| crystal | space group | method | result |
|---|---|---|---|
| monoclinic Mn2Hf3S8 | #12 | r²SCAN | vibrational free energy (50 K) 37 meV/atom; vibrational free energy (100 K) 33 meV/atom; vibrational free energy (200 K) 16 meV/atom; vibrational free energy (298 K) -11 meV/atom; vibrational free energy (600 K) -136 meV/atom; vibrational free energy (1000 K) -361 meV/atom |
| orthorhombic Ca2SiN2 | #64 | r²SCAN | interband ε2 (3 eV) 2.2; interband ε2 (5 eV) 5.8 |
| CuTaF8 | P21 | r2SCAN+rVV10 | density 5.11 g/cm³; cohesive energy 4.71 eV/atom |
| hexagonal Y3IrAgAuIn3 | #174 | r²SCAN | permittivity at 633 nm (ε1) -2.6; permittivity at 633 nm (ε2) 21 |